Calculated properties

At the r²SCAN+rVV10 level, Sn2GeI6 (space group R-3, No. 148) shows an atomic volume of 39 Å^3/atom.
According to r2SCAN, YV6Sn4 (space group R-3m) has an electric field gradient Vzz at Y of -4.18 ×10²¹ V/m², a η of the EFG at Y of 0.02, an electric field gradient Vzz at V of -4.55 ×10²¹ V/m², a η of the EFG at V of 0.52, a V quadrupolar coupling constant CQ (absolute value) of 5.72 MHz and a highest V NQR frequency of 1.19 MHz.